Calculations on the (20-1) face of V3S4 (trivanadium tetrasulfide) (C2/m, no. 12) (S termination above VS) with r2SCAN yield a surface energy of 0.5 J/m^2.

Calculations on CsAgVBr6 (C2, no. 5) with r2SCAN+U+rVV10 yield a calculated E_gap of 0.4 eV.

Calculations on BiTlF6 (Fm-3m, no. 225) with r2SCAN yield a hole eff. mass (directional harmonic avg.) of 0.746 m0.

Calculations on the (011) surface of AgMnSnS4 (Imma) (ending in Ag over 3 S, from the bulk band edges) with HSE06 yield a surface electron affinity χ of 6.0 eV.

With r2SCAN, we obtain for RbFeSe2 (C2/c, no. 15) a mean Fe spin magnetic moment including the spin polarization it induces of 4.15 μ_B.

With HSE06 with spin–orbit coupling, we obtain for conduction electrons in Tl2TiO3 (Pnma, no. 62) a thermoelectric power at 600 K and a carrier density of 1e+18 cm⁻³ of -494 μV/K, a thermoelectric power at 600 K and a carrier density of 1e+19 cm⁻³ of -301 μV/K, a thermoelectric power at 600 K and a carrier density of 1e+20 cm⁻³ of -146 μV/K and a thermoelectric power at 600 K and a carrier density of 1e+21 cm⁻³ of -61 μV/K.

With r2SCAN, we obtain for Zr4IrGa (P4/mcc, no. 124) a ρ of 8.46 g/cc.

With r2SCAN, we obtain for Mg5In3 (Fmmm, no. 69) a bulk modulus of 46 GPa.